{"compound": "PRuS", "space_group": "#14", "system": "sulfur vacancy", "method": "DD-RSH-CAM", "Ec − ε(2+/1+) [eV]": 0.91, "ε(1+/0) − Ev [eV]": 0.44, "Ec − ε(1+/0) [eV]": 0.61, "ε(0/1−) − Ev [eV]": 0.71, "Ec − ε(0/1−) [eV]": 0.34}
{"compound": "tetragonal rutile O₂Sn", "system": "magnesium at an interstitial site", "method": "r²SCAN with HSE06 band edges", "remark": "further charges may be stable", "Ec − ε(2+/1+) [eV]": 0.10, "Ec − ε(1+/0) [eV]": 0.02}
{"compound": "ilmenite-type MgSnO3", "space_group": "R-3", "system": "Al on Mg's site", "method": "r²SCAN with HSE06 band edges", "remark": "further charges may be stable", "Ec − ε(1+/0) [eV]": 0.04}
{"compound": "Ca₂O₁₀Si₂SnTi", "space_group": "#2", "system": "tin vacancy", "method": "HSE06", "Ec − ε(4+/3+) [eV]": 4.49, "ε(3+/2+) − Ev [eV]": 1.12, "Ec − ε(3+/2+) [eV]": 3.93, "ε(2+/1+) − Ev [eV]": 1.46, "Ec − ε(2+/1+) [eV]": 3.59}
{"compound": "15R-CSi", "system": "carbon vacancy, site 3a at 0 0 0.32", "method": "r²SCAN with HSE06 band edges", "Ec − ε(2+/1+) [eV]": 1.19, "ε(1+/0) − Ev [eV]": 1.90, "Ec − ε(1+/0) [eV]": 0.95, "ε(0/1−) − Ev [eV]": 2.85, "Ec − ε(0/1−) [eV]": 0.00}
{"compound": "BeO₄Zn₃", "space_group": "#31", "system": "chlorine incorporated on the oxygen sublattice, site 4b at 0.22 0.68 0.6", "method": "r²SCAN with HSE06 band edges", "remark": "further charges may be stable", "Ec − ε(1+/0) [eV]": 0.06}
{"compound": "K2NiF4-type HfO₄Sr₂", "system": "nitrogen incorporated on the oxygen sublattice, site 4c at 0 0.5 0", "method": "r²SCAN with HSE06 band edges", "remark": "further charges may be stable; The perfect crystal gains by a distortion that a defect or a carrier set off in another calculation, so it is probably unstable at 0 K, and these numbers are for the undistorted form", "Ec − ε(3+/2+) [eV]": 4.24, "ε(2+/1+) − Ev [eV]": 1.50, "Ec − ε(2+/1+) [eV]": 3.77, "ε(1+/0) − Ev [eV]": 1.72, "Ec − ε(1+/0) [eV]": 3.55}
{"compound": "β-AgO₃V", "space_group": "#8", "system": "interstitial vanadium", "method": "DD-RSH-CAM", "remark": "further charges may be stable", "Ec − ε(5+/3+) [eV]": 3.47, "Ec − ε(2+/1+) [eV]": 3.03}
{"compound": "rutile F₂Mg", "space_group": "#136", "system": "chlorine incorporated on the fluorine sublattice", "method": "r²SCAN with HSE06 band edges", "Ec − ε(3+/2+) [eV]": 9.39, "ε(2+/1+) − Ev [eV]": 1.11, "Ec − ε(2+/1+) [eV]": 8.37, "ε(1+/0) − Ev [eV]": 1.62, "Ec − ε(1+/0) [eV]": 7.85}
{"compound": "Sc3GaO6", "space_group": "R-3", "system": "N on O's site, site 18f at 0.03 0.21 0.4", "method": "r²SCAN with HSE06 band edges", "Ec − ε(3+/2+) [eV]": 5.53, "ε(0/1−) − Ev [eV]": 2.23, "Ec − ε(0/1−) [eV]": 4.03}
{"compound": "rock-salt OSr", "system": "lanthanum incorporated on the strontium sublattice", "method": "r²SCAN with HSE06 band edges", "remark": "further charges may be stable", "Ec − ε(1+/0) [eV]": 0.02}
{"compound": "β-Si3N4", "space_group": "P63/m", "system": "interstitial Mn", "method": "r²SCAN with HSE06 band edges", "Ec − ε(2+/1+) [eV]": 2.99, "ε(0/3−) − Ev [eV]": 5.08, "Ec − ε(0/3−) [eV]": 0.69}
{"compound": "La₄N₂Se₃", "space_group": "#15", "system": "manganese incorporated on the lanthanum sublattice, site 8f at 0.16 0.42 0.57", "method": "r²SCAN+rVV10 with HSE06 band edges", "remark": "further charges may be stable", "Ec − ε(3+/2+) [eV]": 2.03, "ε(2+/1+) − Ev [eV]": 0.41, "Ec − ε(2+/1+) [eV]": 1.97, "ε(1+/0) − Ev [eV]": 0.89, "Ec − ε(1+/0) [eV]": 1.50}
{"compound": "Si₂N₂O glass", "system": "cobalt incorporated on the silicon site, mean over sites", "method": "HSE06", "remark": "this method failed its lab check in oxides; a learned potential made the glass; often metastable", "Ec − ε(1+/0) [eV]": 4.45}
{"compound": "Mg4TiN4", "space_group": "P-1", "system": "S on N's site, site 2i at 0.34 0.32 0.53", "method": "r²SCAN with HSE06 band edges", "remark": "further charges may be stable", "Ec − ε(1+/0) [eV]": 0.04}
{"compound": "N₆ScY₅", "space_group": "#12", "system": "interstitial nitrogen", "method": "r²SCAN with HSE06 band edges", "remark": "further charges may be stable", "Ec − ε(3+/2+) [eV]": 0.91, "Ec − ε(2+/1+) [eV]": 0.89}